Simulation summary

We ran r²SCAN on Ti2CrIr2CuGa2 [P-4m2, no. 115] and found that its total magnetic moment per atom is 0.22 Bohr magnetons per atom.
When BeZnSi2As4 [P-42c] is calculated with r²SCAN, the total magnetic moment per atom is 0.00 Bohr magnetons per atom.
We ran r2SCAN+rVV10 on Y3Sb [P42/n, no. 86] and found that its total magnetic moment per atom is 0.00 Bohr magnetons per atom.
We ran r²SCAN on BaSr2 [Immm, no. 71] and found that its total magnetic moment per atom is 0.00 Bohr magnetons per atom.
We ran r2SCAN+rVV10 on KLiNpCl5 [C2/c, no. 15] and found that its total magnetic moment per atom is 0.50 Bohr magnetons per atom.
When Sc3CoRu2Ga3 [P-62m, no. 189] is calculated with r²SCAN, the total magnetic moment per atom is 0.05 Bohr magnetons per atom.
When FeZrO4 [P1, no. 1] is calculated with r2SCAN+U, the total magnetic moment per atom is 0.03 Bohr magnetons per atom.
When VAu3 [P4/mmm, no. 123] is calculated with r²SCAN, the total magnetic moment per atom is 0.00 Bohr magnetons per atom.
We ran r2SCAN+U on Zn4Cr3Sb(P2O7)4 [P1, no. 1] and found that its total magnetic moment per atom is 0.00 Bohr magnetons per atom.
We ran r²SCAN on TiCr [P21/m, no. 11] and found that its total magnetic moment per atom is 0.00 Bohr magnetons per atom.
When Sc2Fe3Au [R-3m, no. 166] is calculated with r²SCAN, the total magnetic moment per atom is 0.99 Bohr magnetons per atom.
We ran r²SCAN on HfMn6Sn6 [P6/mmm, no. 191] and found that its total magnetic moment per atom is 0.00 Bohr magnetons per atom.
When MoNi7 [Fm-3m, no. 225] is calculated with GGA-PBEsol, the total magnetic moment per atom is 0.19 Bohr magnetons per atom.
We ran r2SCAN+U+rVV10 on RbCaMn2I8 [P-3, no. 147] and found that its total magnetic moment per atom is 0.75 Bohr magnetons per atom.
When TiMnTe4 [P-3m1] (at 0.5 GPa) is calculated with MS-B86bl, the total magnetic moment per atom is 0.51 Bohr magnetons per atom.
When SbAsS3 [Pnma] is calculated with r2SCAN+rVV10, the total magnetic moment per atom is 0.00 Bohr magnetons per atom.
When Fe2Co4AlSi [P4/nmm, no. 129] is calculated with GGA-PBEsol, the total magnetic moment per atom is 1.31 Bohr magnetons per atom. Measurements on Co2FeAl0.5Si0.5 (alloy, Heusler, Fm-3m) find a saturation moment per atom of 1.38 μB (epitaxial film, SQUID magnetometry).
When Ti8TaNb6 [R-3, no. 148] is calculated with r²SCAN, the total magnetic moment per atom is 0.00 Bohr magnetons per atom.
We ran r²SCAN on LaMg4Ni [Pmma] and found that its total magnetic moment per atom is 0.00 Bohr magnetons per atom.
We ran GGA-PBEsol on Fe3PtB2 [Fmm2, no. 42] and found that its total magnetic moment per atom is 1.05 Bohr magnetons per atom.
When Zr2Ru4Ga3 [C2/m, no. 12] is calculated with r²SCAN, the total magnetic moment per atom is 0.04 Bohr magnetons per atom.
When Y3Fe4Al2 [P-1] is calculated with r²SCAN, the total magnetic moment per atom is 0.00 Bohr magnetons per atom.
When Ta6ReAu [P4/mmm] is calculated with r2SCAN+rVV10, the total magnetic moment per atom is 0.00 Bohr magnetons per atom.
When HfMoSn2Se8 [C2/m, no. 12] is calculated with r²SCAN (remark: not the ground state), the total magnetic moment per atom is 0.16 Bohr magnetons per atom.
When CoCuAl2 [P4/mmm, no. 123] (on the lattice of TiCuAl2) is calculated with LAK, the total magnetic moment per atom is 0.36 Bohr magnetons per atom.
When Zr2VGa2 [P4/mbm] is calculated with r²SCAN, the total magnetic moment per atom is 0.00 Bohr magnetons per atom.
When MnRu2Ga [R-3m] is calculated with HSE, the total magnetic moment per atom is 0.00 Bohr magnetons per atom.
When SrPd [Pm-3m, no. 221] is calculated with r2SCAN+rVV10, the total magnetic moment per atom is 0.00 Bohr magnetons per atom.
We ran r2SCAN+D3(BJ) on Mo2VS4Se2 [P3m1] and found that its total magnetic moment per atom is 0.11 Bohr magnetons per atom.
When Cr2SiBi [P4/nmm] is calculated with r2SCAN+rVV10, the total magnetic moment per atom is 0.00 Bohr magnetons per atom.
When FeCo6 [C2/m] is calculated with r2SCAN+rVV10, the total magnetic moment per atom is 2.04 Bohr magnetons per atom.
We ran GGA-PBEsol on CsGaSi7Te12 [P1, no. 1] and found that its total magnetic moment per atom is 0.00 Bohr magnetons per atom.